## AgMo2O8Y (C2/m), negative charge carriers (e⁻)
HSE06+SOC results
maximum PF/τ at room temperature: 9.9 ×10¹⁰ W/(m K² s)
maximum PF/τ at 600 K: 14 ×10¹⁰ W/(m K² s)
maximum PF/τ at 900 K: 16 ×10¹⁰ W/(m K² s)

## CdPPt5 (P4/mmm)
r²SCAN+D3(BJ)-ATM results
density of states N(E) averaged over approximately EF ± 0.2 eV: 0.394 states/eV per atom

## Al2MoTi8 (C2/m)
r²SCAN results
density of states at the Fermi energy: 0.65 per eV per atom

## BiNbSi (P4/nmm)
HSE06 results
c33: 206.6 GPa
c44: 105.1 GPa
Voigt-Reuss-Hill Poisson ratio ν_VRH: 0.205
aggregate compressional wave velocity VP: 5.181 km s⁻¹
isotropic aggregate VS: 3.155 km s⁻¹
Debye temperature from elastic constants: 387.6 K

## LuAuSi (P-6m2), electrons
HSE06+SOC results
S at carrier concentration 1e+18 cm⁻³ and T = 900 K: -21 μV/K
S at carrier concentration 1e+19 cm⁻³ and T = 900 K: -21 μV/K
S at carrier concentration 1e+20 cm⁻³ and T = 900 K: -23 μV/K
S at carrier concentration 1e+21 cm⁻³ and T = 900 K: -38 μV/K

## Na3Co(NO2)6 (R-3)
r²SCAN+U shifted to the HSE06 gap results
long-wavelength refractive index: 1.81
electronic contribution to the dielectric constant: 3.28
index of refraction at 589 nm: 1.88
long-wavelength Δn: 0.261
birefringence value (Δn) at λ = 589 nm: 0.281
Abbe number: 16
measured: Na3Co(NO2)6 (phase not stated): refractive index = 1.787

## BrGaI2 (P-1)
r²SCAN+D3(BJ) results
frequency of the lowest Γ-point optical mode (negative values denote imaginary frequencies): 20.44 cm^-1

## Au2CaEuIn4 (Amm2)
r²SCAN results
shortest Au–In bond length: 2.84 Å
shortest Ca–Au bond length: 3.15 Å
shortest Eu–Au bond length: 3.16 Å

## SrGa2Si2O8 (P21/c), F on O's site, site 4e at 0.27 0.64 0.01
HSE06 results
(+/-) thermodynamic transition level above the valence band edge: 4.58 eV
(+/-) thermodynamic transition level below the conduction band edge: 1.39 eV

## KBaRhO3 (C2/m)
r²SCAN shifted to the HSE06 gap results
calculated optical absorption onset relative to Eg: 0.34 eV
direct-transition absorption onset at α = 10 × 10⁴ cm⁻¹: 2.92 eV
α at 589 nm (direct transitions only): 0.21 per μm
maximum theoretical PV efficiency for a 0.5-micrometer-thick absorber (direct absorption only): 12.4 %

## ordered In0.5Al0.5Sb (I-42d), temperature: 300, grain: 30
Boltzmann equation in r²SCAN+rVV10 results
average lattice thermal conductivity at room temperature from the Boltzmann transport equation with r2SCAN: 14.50 W/m·K
r2SCAN BTE phonon thermal conductivity κph in the direction of poorest heat conduction at room temperature: 13.52 W/m·K
ratio of maximum to minimum directional lattice thermal conductivity at room temperature from the Boltzmann transport equation with the r2SCAN functional: 1.11
average relative linewidth ⟨Γ/ω⟩ at room temperature from the r2SCAN phonon Boltzmann equation: 0.59 %
Wigner coherence term as a fraction of the total lattice thermal conductivity at room temperature (r2SCAN, Boltzmann transport): 0.70 %
r2SCAN-BTE mean phonon thermal conductivity κph at room temperature with 30 nm grains: 2.55 W/m·K

## Lu2O11Te4 (C2/c)
r²SCAN results
bulk modulus B0: 66 GPa